Q: What does DFT-r2SCAN give for barium hexaboride [Pm-3m, No. 221]?
A: The D_calc is 4.32 g/cm3, the E_compound − E_competing phases is -503 meV per atom, the cohesive energy per atom is 6.10 eV/atom and the Fermi-level density of states is 0.01 per eV per atom.
As measured, BaB6 (Pm-3m) has a density of 4.36 g/cm³ (cubic, 289 K).

Task: estimate the r2SCAN+U result for Fe(SO4)2 [P1].
Answer: E_above_hull 102 meV per atom and D_calc 2.82 g/cm3

Q: What does DFT-r2SCAN give for barium zinc silicide (Ba3Zn4Si4) [Immm, No. 71]?
A: The unscreened free-electron (Drude) plasma energy is 2.35 eV, the minimum Drude plasma frequency over polarization directions is 1.21 eV, the first (lowest) plasmon energy is 11.43 eV, the absorptance averaged over the solar spectrum in the opaque limit is 54 %, the luminous transmittance T_lum for a 10 nm thin film is 24 % and the hyperbolic window width is 0.00 eV.

Q: What does MACE-MPA-0 (machine-learned potential) give for Pd3PtSn4 [Pm]?
A: The compression modulus is 81 GPa.

Task: estimate the r2SCAN+SOC result for p-type transport in t-sodium thiophosphate.
Answer: (S²σ/τ)_max at T = 300 K subject to abs(S) ≥ 100 μV/K 14 ×10¹⁰ W/(m K² s)

Q: What does r2SCAN+rVV10 give for barium calcium lanthanum telluride (Ba2CaLaTe4) [P2/m, No. 10]?
A: The nearest-neighbour bond length d(Ca–Te) is 3.22 Å, the nearest-neighbour bond length d(La–Te) is 3.25 Å and the nearest-neighbour bond length d(Ba–Te) is 3.44 Å.

Task: estimate the HSE06+D3 result for lead tin sulfide (PbSn2S6) [P-31m, No. 162].
Answer: volume per atom 22.2 Å³/atom

Q: What does DFT-r2SCAN give for Lu3GaO6 [R-3]?
A: The magnetization M is 0.00 μ_B/atom.

Q: What does DFT-r2SCAN give for LaSc2Ga3 intermetallic [P4/mmm, No. 123]?
A: The density of electronic states g(E) within roughly 0.2 eV on either side of the Fermi level is 0.453 states/eV per atom.

Task: estimate the DFT-r2SCAN result for La2Pd3PtZn4 intermetallic [P-4m2, No. 115].
Answer: real part of the relative permittivity at 633 nm -5.2 and dielectric loss factor ε″ at 633 nm wavelength 12

Task: estimate the DFT-HSE06 result for Al_Ge in Sr5Ge2N6 [C2/c, No. 15].
Answer: (0/-) defect level above the top of the valence band 0.63 eV and (0/-) defect level below the bottom of the conduction band 1.88 eV

Q: What does DFT-r2SCAN give for the (10-10) facet of ErMgPd intermetallic [P-62m, No. 189] (Er-terminated, with Pd beneath)?
A: The direction-averaged surface stress (tensile positive) is 0.6 N/m.

Task: estimate the DFT-r2SCAN result for Ti5Ru4Ga intermetallic [P4/mmm, No. 123].
Answer: Im ε_inter at ħω = 3 eV 26 and Im ε_inter at ħω = 5 eV 13

Task: estimate the r2SCAN+U result for sodium manganese silicate [Pc, No. 7].
Answer: enthalpy of formation -2.48 eV/atom

Q: What does DFT-r2SCAN give for magnesium niobium boride (MgNb2B6) [P6/mmm, No. 191]?
A: The transition temperature T_c calculated with μ* set to 0.10 is 0.26 K and the transition temperature T_c calculated with μ* set to 0.16 is 0.00 K.

Task: estimate the r2SCAN+rVV10 result for the (100) surface of Y2Rh3AuCd2 [P-4m2].
Answer: surface energy σ 1.44 J/m^2